Calculated properties

Q: What does RPBE give for vacancy-ordered double perovskite rubidium hexabromostannate(IV) (Fm-3m, #225)?
A: The heat of formation is -1.21 eV/atom.

Q: What does r2SCAN give for tetragonal LaPd5Sn (P4/mmm, #123)?
A: The Pd–Sn nearest-neighbor distance is 2.66 angstrom and the La–Pd nearest-neighbor distance is 2.97 angstrom.

Q: What does r2SCAN give for orthorhombic Co3AlSi5 (Imm2, #44)?
A: The average vacancy-set energy is 1.36 eV.

Q: What does SevenNet-l3i5 (machine-learned potential) give for RuNi (P3m1)?
A: The heat of formation is 0.14 eV/atom.

Task: estimate the r2SCAN result for the (110) face of monoclinic Gd11Y5O24 (C2, #5) (top layer GdO2, then Y2O2, GdO2, GdO3, 2 Gd and GdO3, from the bulk band edges).
Answer: surface ionisation energy 5.06 eV

Q: What does r²SCAN+U give for monoclinic K3Cu2FeCl9 (C2/m, #12)?
A: The highest spin moment in any atom-centred sphere is 3.99 μ_B.

Q: What does r2SCAN give for Sr2RhAl3 (P63/mmc)?
A: The reflection dip wavelength λ_dip is 610 nm and the reflectivity at the dip is 49 %.

Task: estimate the r2SCAN result for Y2Ag3Sn (Fmmm).
Answer: Y 4d projected DOS at the Fermi level (states/eV per Y atom) 0.93, Ag 4d projected DOS at the Fermi level (states/eV per Ag atom) 0.051, Sn 5s projected DOS at the Fermi level (states/eV per Sn atom) 0.021 and Sn 5p projected DOS at the Fermi level (states/eV per Sn atom) 0.51

Q: What does r²SCAN+U give for Ba2CrWO6 (I4/mmm) (at 300 K)?
A: The grain-interior phonon thermal conductivity parallel to a at 100 nm grain size is 4.2 W m-1 K-1, the κL along b in a single 100 nm grain is 4.2 W m-1 K-1 and the lattice thermal conductivity κL of an individual 100 nm crystallite along the c axis is 2.4 W m-1 K-1.

Q: What does LDA give for monoclinic Si2H2Cl4 (P21/c, #14) (remark: without LO-TO splitting)?
A: The highest Γ-point phonon frequency is 2164 1/cm.

Q: What does r2SCAN give for BeCN2 (I-4m2) (at 600 K)?
A: The grain-interior phonon thermal conductivity parallel to a at 100 nm grain size is 19 W m-1 K-1, the κL along b in a single 100 nm grain is 19 W m-1 K-1 and the lattice thermal conductivity κL of an individual 100 nm crystallite along the c axis is 16 W m-1 K-1.

Task: estimate the r2SCAN result for hexagonal Cu2U3Se7 (P63, #173).
Answer: bulk modulus B 68 GPa

Q: What does r²SCAN+rVV10 with HSE06 band edges give for a SnSe2(0001)/rhombohedral InSe(0001) stack?
A: The valence band step from the substrate to the film is -0.82 eV and the conduction band step from the substrate to the film is -0.68 eV.

Task: estimate the r²SCAN+rVV10 result for monoclinic C10H5Ag2N3O4 (Cc, #9).
Answer: shear modulus G 11.9 GPa, Young modulus 31.0 GPa, Poisson ratio 0.31, crystallographic density Dx 2.90 g/cm3, B 17.6 GPa and universal anisotropic index 28

Q: What does r2SCAN give for ZrRhCu (Cmcm) (remark: metallic, and in good metals electrons carry most of the heat)?
A: The Pugh ratio (K/G) is 3.15, the speed of sound (longitudinal) is 5.19 km/s, the vt is 2.45 km/s, the average sound velocity is 2.76 km/s, the characteristic Debye temperature Θ is 325 K and the κ_min is 0.88 W m-1 K-1.

Task: estimate the r2SCAN result for a pair made of a Mg substitutional on Hf and a W substitutional on Hf in ordered Hf0.5Zr0.5O2 (Pc, #7) (an ordered alloy).
Answer: (1+/0) thermodynamic transition level above the valence band edge 0.13 eV, acceptor ionization energy (0/1-) 2.82 eV, (1-/2-) thermodynamic transition level above the valence band edge 3.18 eV and (2-/3-) thermodynamic transition level above the valence band edge 4.22 eV